Simulation summary

Fe1 Ni2 Ta1 [P4/mmm, No. 123] | DFT (r2SCAN) | colour CIELAB (L*): 82 | colour CIELAB (a*): -2 | colour CIELAB (b*): 2 | colour CIELAB (C*): 3
InGa4P2As3 [R3m] | PET-OMAD-S (machine-learned potential) | lowest optical phonon at the zone centre (negative if imaginary): 38.09 cm⁻¹
Ba1 Ga2 Pd2 [C2/c, No. 15] | DFT (r2SCAN) (remark: metallic, and in good metals electrons carry most of the heat) | bulk over shear modulus: 3.68 | longitudinal sound speed: 3.54 km/s | transverse sound speed: 1.58 km/s | mean sound speed: 1.78 km/s | Debye temperature: 189 K | minimum lattice thermal conductivity: 0.47 W/(m K)
C2 Si1 Ta1 [P3m1, No. 156], (0001) in-plane biaxial strain of -1.6% | DFT (r2SCAN) | density of states within about 0.4 eV of the Fermi level: 0.313 states/eV per atom | energy relative to the unstrained cell: 9.092 meV/atom | mean in-plane stress, positive in tension: -7.476 GPa
C8H13ClN4O3 [C2, No. 5] | r2SCAN+rVV10 | distance to the next valence band: 0.00 eV
Al1 Ir2 Zn1, (110)-oriented film, thickness ≈ 13 Å, Co substituted for the outermost Ir | DFT (r2SCAN) | spin polarisation near the Fermi level: -13.46 % | largest spin moment on one atom: 1.645 μB
Li2VTeO6 [Pnn2] | DFT (r2SCAN) | electron mass (along b): 1.4 m_e | electron mass (along c): 2.1 m_e | electron mass (along a): 4.1 m_e
As1 Li1 Se2 [Cc, No. 9], electrons in the conduction band | HSE06 + SOC | highest power factor over relaxation time (300 K): 14 ×10¹⁰ W/(m K² s) | highest power factor over relaxation time (600 K): 30 ×10¹⁰ W/(m K² s) | highest power factor over relaxation time (900 K): 50 ×10¹⁰ W/(m K² s)
ordered ZrTiGe0.5Si0.5 [P4mm, No. 99], (001) in-plane biaxial strain of +1% | PET-OMat-S (machine-learned potential) | energy relative to the unstrained cell: 2.590 meV/atom | mean in-plane stress, positive in tension: 2.327 GPa
V2CTe2 [R-3m] | hybrid DFT (HSE06) | calculated band gap with spin-orbit coupling: 0.00 eV
Al1 Ba1 F1 Ge1 [P4/nmm, No. 129], calculated at 300 K | DFT (r2SCAN) | cubic forces at classical thermal displacements percent of harmonic: 21 | four phonon percent of heat carrying phonons scattering: 8 | tunnelling percent of conductivity: 2
Mn1 Pd1 [P4/mmm, No. 123], (001) in-plane biaxial strain of +3% | hybrid DFT (HSE06) (remark: not the ground state) | net magnetic moment: 2.4 μB/atom